Computed values

Q: What does r²SCAN+D3(BJ) give for MgO in F-43m?
A: The cell volume V (8 atoms) is 94.42 Å³.

Q: What does vdW-DF2 give for Br5ClCs2Ru in I4mm, #107?
A: The volume of the unit cell (18 atoms) is 609.2 Å³.